C<sub>24</sub>H<sub>16</sub>F<sub>4</sub>N<sub>2</sub>O<sub>4</sub> (P-1, no. 2)
functional: r2SCAN+rVV10 shifted to the HSE06 gap
direct absorption onset at α = 1 μm⁻¹: 4.09 eV
calculated absorption onset relative to the band gap: 0.03 eV
direct absorption onset at α = 10 μm⁻¹: 4.49 eV
α<sub>dir</sub>(589 nm): 0.00 per μm
η<sub>max</sub> of an ideal 0.5 μm thick solar cell (direct transitions only): 0.0 %

Hf<sub>6</sub>MoSb<sub>2</sub> (P-62m, no. 189)
functional: r²SCAN
per-atom electron population of the occupied Hf(5d) states: 3.1
centroid of the occupied Hf 5d PDOS (E<sub>F</sub> = 0): -2.02 eV
per-atom electron population of the occupied Mo(4d) states: 5.5
centroid of the occupied Mo 4d PDOS (E<sub>F</sub> = 0): -2.21 eV
per-atom electron population of the occupied Sb(5s) states: 1.4
centroid of the occupied Sb 5s PDOS (E<sub>F</sub> = 0): -10.57 eV

UCuP<sub>2</sub> (I4/mmm, no. 139), under biaxial strain of +4.5% in the (001) plane
functional: v2-sregTM
calculated band gap: 0.00 eV

Tb<sub>2</sub>PtAl<sub>6</sub>Si<sub>4</sub> (R-3m, no. 166)
functional: r²SCAN
mean Bader atomic volume of terbium: 18.0 Å3
mean Bader atomic volume of platinum: 39.1 Å3
mean Bader atomic volume of aluminum: 7.6 Å3
mean Bader atomic volume of silicon: 33.1 Å3

PrPt2 (Fd-3m)
functional: PET-OMat (a learned potential that was trained on PBE), at its own relaxed structure and not DFT's
formation enthalpy: -1.03 eV per atom

MgNb<sub>2</sub>Ni<sub>3</sub> (P4/mmm, no. 123), under biaxial strain of -1.6% in the (001) plane
functional: PET-OMAD-S (machine-learned potential)
remark: without LO-TO splitting
ω<sub>max</sub>(Γ): 287 cm-1

Mg<sub>4</sub>NiGa (I4/mcm, no. 140)
functional: r²SCAN
volume-normalized absorption cross section of a small nanosphere in water (400–700 nm): 14 μm²/μm³
volume-normalized absorption cross section of a small nanosphere in water (700–1350 nm): 3.4 μm²/μm³

C<sub>14</sub>H<sub>17</sub>N<sub>3</sub>O<sub>2</sub> (C2, no. 5)
functional: r2SCAN+rVV10
convex hull distance ΔE<sub>hull</sub>: 228 meV atom⁻¹
cohesive energy per atom: 4.77 eV per atom
theoretical density: 1.33 g cm⁻³

K<sub>2</sub>SnS<sub>4</sub> (C2/m, no. 12)
functional: r2SCAN+rVV10
m<sub>h</sub>* along b: 0.34 m_e
hole effective mass at 14° from the a axis: 8.4 m_e
hole effective mass at 14° from the normal to the ab plane: 11 m_e

AuFeI4 (I-4), on the lattice of AgFeI4
functional: r²SCAN
minimum optical phonon frequency ω<sub>min</sub> at the Γ point (imaginary modes negative): 21.19 cm-1

cubic LuS(100)/tetragonal XeIF<sub>7</sub>(001)
functional: r2SCAN+rVV10
remark: this method failed a lab check: work of separation
work of separation: 5.07 J/m^2

BaSrZn<sub>2</sub>O<sub>2</sub>Se<sub>2</sub> (P3m1, no. 156), Se vacancy, 1a position with (x, y, z) = (0, 0, 0.7)
functional: r2SCAN with HSE06 band edges
ε(2+/0) − E<sub>v</sub>: 1.79 eV
E<sub>c</sub> − ε(2+/0): 1.34 eV
ε(0/−) − E<sub>v</sub>: 2.98 eV
E<sub>c</sub> − ε(0/−): 0.16 eV

Sb<sub>2</sub>OTe<sub>2</sub> (C2/m, no. 12), electron transport
functional: HSE06 + SOC
S at carrier concentration 1e+18 cm⁻³ and T = 900 K: -135 uV/K
S at carrier concentration 1e+19 cm⁻³ and T = 900 K: -172 uV/K
S at carrier concentration 1e+20 cm⁻³ and T = 900 K: -199 uV/K
S at carrier concentration 1e+21 cm⁻³ and T = 900 K: -32 uV/K

Sr<sub>16</sub>BiSc<sub>15</sub>O<sub>40</sub> (Cm, no. 8)
functional: r²SCAN
total magnetic moment per atom: 0.00 μ_B/atom

FeIr (I4<sub>1</sub>/amd, no. 141)
functional: r²SCAN
largest magnetic moment from the spin density integrated over an atomic sphere: 3.05 μ_B

CaBi<sub>2</sub>F<sub>12</sub> (P-1, no. 2), electron transport
functional: HSE06 + SOC
S at carrier concentration 1e+18 cm⁻³ and T = 600 K: -599 uV/K
S at carrier concentration 1e+19 cm⁻³ and T = 600 K: -401 uV/K
S at carrier concentration 1e+20 cm⁻³ and T = 600 K: -210 uV/K
S at carrier concentration 1e+21 cm⁻³ and T = 600 K: -57 uV/K

GdOBr (P4/nmm), (001) surface, ending in Br over Gd
functional: r2SCAN+rVV10
local magnetic moment of the topmost Gd atoms: 6.85 μ_B

MgMn<sub>2</sub>SeTe<sub>2</sub> (Immm, no. 71)
functional: MVS
remark: not the ground state
total magnetic moment per atom: 1.67 μ_B/atom

Cs<sub>2</sub>CdTe<sub>2</sub> (Ibam, no. 72), at T = 300 K
functional: r2SCAN+rVV10
median velocity of phonons carrying heat along the best-conducting direction: 1.1 km s⁻¹
median heat-carrier lifetime in the most thermally conductive direction: 7.2 ps

ErRuGa<sub>3</sub> (Pm-3m, no. 221)
functional: r²SCAN
Er-5d N(E<sub>F</sub>) per eV per Er atom: 0.31
Ru-4d N(E<sub>F</sub>) per eV per Ru atom: 0.57
Ga-4s N(E<sub>F</sub>) per eV per Ga atom: 0.035
Ga-4p N(E<sub>F</sub>) per eV per Ga atom: 0.17

Sr<sub>3</sub>ZnAs<sub>3</sub> (Cmce, no. 64)
functional: r2SCAN+rVV10
main component V<sub>zz</sub> of the EFG tensor at Zn: -0.88 ×10²¹ V/m²
Zn quadrupolar asymmetry parameter η<sub>Q</sub>: 0.53
magnitude of the Zn quadrupole coupling constant: 2.60 MHz
max. NQR freq. (Zn): 0.744 MHz

orthorhombic LaYO<sub>3</sub>(100)/orthorhombic Ag<sub>2</sub>SeO<sub>4</sub>(011)
functional: r2SCAN+rVV10
work of separation: 1.24 J/m^2
shortest nearest-neighbor distance across the interface: 2.12 Å
interface dipole: -0.124 eV

Pd<sub>5</sub>SnSi (P4/mmm, no. 123)
functional: r²SCAN
elastic stiffness constant C<sub>11</sub>: 240 GPa
elastic stiffness constant C<sub>12</sub>: 162 GPa
elastic stiffness constant C<sub>13</sub>: 122 GPa
elastic stiffness constant C<sub>33</sub>: 260 GPa
elastic stiffness constant C<sub>44</sub>: 67.8 GPa
elastic stiffness constant C<sub>66</sub>: 99.2 GPa

Na8Cu5O10 (Cm)
functional: r²SCAN
distance between the nearest copper and oxygen atoms: 1.82 Å
distance between the nearest sodium and oxygen atoms: 2.28 Å